Within r²SCAN+U, CeNiNpO6 (P-31c) is found to have an avg. Bader vol. (Ce) of 16.1 Å^3, an avg. Bader vol. (Ni) of 8.7 Å^3, an avg. Bader vol. (Np) of 13.7 Å^3 and an avg. Bader vol. (O) of 13.7 Å^3.
Within r²SCAN, Cs₂Ac₂Ti₃O₁₀ (I4/mmm) is found to have an avg. Bader vol. (Cs) of 31.7 Å^3, an avg. Bader vol. (Ac) of 19.7 Å^3, an avg. Bader vol. (Ti) of 7.0 Å^3 and an avg. Bader vol. (O) of 13.0 Å^3.
Mg₃Pd₄In₄ (Immm) was studied in r²SCAN, where its avg. Bader vol. (Mg) equals 6.4 Å^3, its avg. Bader vol. (Pd) equals 25.5 Å^3 and its avg. Bader vol. (In) equals 21.7 Å^3.
BaZn₃Ga₂ (C2/m) was studied in r²SCAN, where its avg. Bader vol. (Ba) equals 26.2 Å^3, its avg. Bader vol. (Zn) equals 17.3 Å^3 and its avg. Bader vol. (Ga) equals 22.0 Å^3.
Within r²SCAN, YSeS (Immm) is found to have an avg. Bader vol. (Y) of 14.6 Å^3, an avg. Bader vol. (Se) of 29.2 Å^3 and an avg. Bader vol. (S) of 28.1 Å^3.
Within r²SCAN, Sc₅Pt₄Al (P4/mmm) is found to have an avg. Bader vol. (Sc) of 10.5 Å^3, an avg. Bader vol. (Pt) of 26.0 Å^3 and an avg. Bader vol. (Al) of 24.1 Å^3.
ThPo₂Cl₂ (C2/m) was studied in r²SCAN+rVV10, where its avg. Bader vol. (Th) equals 21.9 Å^3, its avg. Bader vol. (Po) equals 41.7 Å^3 and its avg. Bader vol. (Cl) equals 31.2 Å^3.
LaYRh₆B₄ (Pmmm) was studied in r²SCAN, where its avg. Bader vol. (La) equals 18.4 Å^3, its avg. Bader vol. (Y) equals 14.0 Å^3, its avg. Bader vol. (Rh) equals 16.0 Å^3 and its avg. Bader vol. (B) equals 8.0 Å^3.
AuAsO₄ (C2/c) was studied in r²SCAN, where its avg. Bader vol. (Au) equals 19.5 Å^3, its avg. Bader vol. (As) equals 7.6 Å^3 and its avg. Bader vol. (O) equals 15.7 Å^3.
Within r²SCAN+rVV10, MnSb₂Se₄ (C2/m) is found to have an avg. Bader vol. (Mn) of 12.5 Å^3, an avg. Bader vol. (Sb) of 23.9 Å^3 and an avg. Bader vol. (Se) of 30.6 Å^3.
Within r²SCAN, Ba₂SrRuO₆ (Fm3̄m) is found to have an avg. Bader vol. (Ba) of 24.2 Å^3, an avg. Bader vol. (Sr) of 14.6 Å^3, an avg. Bader vol. (Ru) of 9.0 Å^3 and an avg. Bader vol. (O) of 14.0 Å^3.
Within r²SCAN+rVV10, Ba₂Bi (I4/mmm) is found to have an avg. Bader vol. (Ba) of 35.6 Å^3 and an avg. Bader vol. (Bi) of 61.7 Å^3.
Within r²SCAN+rVV10, CsAcSiSe₄ (P2₁/m) is found to have an avg. Bader vol. (Cs) of 39.2 Å^3, an avg. Bader vol. (Ac) of 25.4 Å^3, an avg. Bader vol. (Si) of 7.9 Å^3 and an avg. Bader vol. (Se) of 37.9 Å^3.
Within r²SCAN, Fe₂RhPt₈ (C2/m) is found to have an avg. Bader vol. (Fe) of 9.5 Å^3, an avg. Bader vol. (Rh) of 13.7 Å^3 and an avg. Bader vol. (Pt) of 16.2 Å^3.
Within r²SCAN+rVV10, Ba₄AuI₂Br (P2/m) is found to have an avg. Bader vol. (Ba) of 31.6 Å^3, an avg. Bader vol. (Au) of 50.8 Å^3, an avg. Bader vol. (I) of 52.9 Å^3 and an avg. Bader vol. (Br) of 40.3 Å^3.
Within r²SCAN, Ba₄IrGa₃ (Pmm2) is found to have an avg. Bader vol. (Ba) of 32.6 Å^3, an avg. Bader vol. (Ir) of 37.7 Å^3 and an avg. Bader vol. (Ga) of 33.1 Å^3.